ScZn2NiB in P4/mmm / PBEsol+DMFT / electronic heat capacity coefficient 4.720 mJ/(mol K²)
monoclinic O5 Sc2 W1 in P2₁/c, no. 14 / PET-MAD, harmonic, on a structure that the potential relaxed and DFT didn't / upper-to-lower edge frequency ratio of the lowest phonon band gap (machine-learning potential, 1 if no gap) 1 / MLIP zero-point energy E_ZPE 68.6 meV/atom / vibrational entropy at 298 K by a learned potential 134.4 J/(mol K)
hexagonal As1 C2 Cr4 Zn1 in P6̄m2, no. 187 / r²SCAN / formation energy relative to the convex hull 102 meV/atom / E_coh 4.21 eV per atom / total DOS at the Fermi energy 0.35 per eV per atom / Sommerfeld parameter γ from the bare DOS at EF 6.48 mJ/(mol K²) / ρ_calc 6.42 g/cm3
Sc3CoGa2 in Pnma / r²SCAN / formation energy relative to the convex hull 68 meV/atom / E_coh 4.26 eV per atom / total DOS at the Fermi energy 0.50 per eV per atom / Sommerfeld parameter γ from the bare DOS at EF 7.08 mJ/(mol K²) / ρ_calc 4.95 g/cm3